DFT results

r2SCAN+rVV10 with HSE06 band edges gives the tetragonal Zr9S2(001)/hexagonal CdS(11-20) interface (remark: this method failed a lab check: a barrier's change between two metals on one substrate) an electron barrier height of -0.05 eV and a hole barrier height of 2.24 eV.

r2SCAN with HSE06 band edges gives YSi on Si(001) an electron barrier height of 0.331 eV and a hole barrier height of 0.788 eV.

r2SCAN with hybrid band edges predicts that Hf0.6Ti0.4O2/Si (remark: a learned potential made the glass; this method failed its lab check) has a conduction band offset Ec(Hf0.6Ti0.4O2) − Ec(Si) of 0.725 eV and a valence band offset Ev(Si) − Ev(Hf0.6Ti0.4O2) of 3.49 eV.

r2SCAN+rVV10 with HSE06 band edges predicts that the Ti(10-10)–single-layer MoSe2 interface (remark: the sheet didn't stay whole; this method failed a lab check: a barrier's change between two contacts, against spectra) has an electron barrier height of 0.92 eV and a hole barrier height of 0.885 eV.

r2SCAN+rVV10 with HSE06 band edges gives Im-3m W(100) on Fm-3m CaO(100) (remark: this method failed a lab check: a barrier's change between two metals on one substrate) an electron barrier height of 1.09 eV and a hole barrier height of 4.22 eV.

r2SCAN+rVV10 with HSE06 band edges gives the orthorhombic Ir2Si(010)/orthorhombic perovskite NaMgF3(001) interface (remark: this method failed a lab check: a barrier's change between two metals on one substrate) an electron barrier height of 3.62 eV and a hole barrier height of 5.99 eV.

r2SCAN+rVV10 with HSE06 band edges predicts that Au(111) bonded to fluorite-type CdF2(111) has an electron barrier height of 1.18 eV.

r2SCAN+rVV10 with HSE06 band edges gives the tetragonal YSi2(101)/α-Bi2Ti4O11(100) interface (remark: this method failed a lab check: a barrier's change between two metals on one substrate) an electron barrier height of 0.40 eV and a hole barrier height of 3.16 eV.

r2SCAN+rVV10 with HSE06 band edges predicts that RuAl(110) on PbWO4(001) (scheelite structure) has an electron barrier height of 1.51 eV.

r2SCAN with hybrid band edges gives B0.7Al0.3O1.5/4H-SiC (remark: a learned potential made the glass; this method failed a lab check: barrier for electrons) a conduction band offset Ec(B0.7Al0.3O1.5) − Ec(4H-SiC) of 2.693 eV.

r2SCAN+rVV10 with HSE06 band edges gives the Zn(10-10)–single-layer PtSe2 interface (remark: this method failed a lab check: a barrier's change between two contacts, against spectra) an electron barrier height of 0.755 eV and a hole barrier height of 0.986 eV.

r2SCAN+rVV10 with HSE06 band edges predicts that the bcc Na(110)/monoclinic Nb2O5(111) interface (remark: this method failed a lab check: a barrier's change between two metals on one substrate) has an electron barrier height of 0.271 eV and a hole barrier height of 3.84 eV.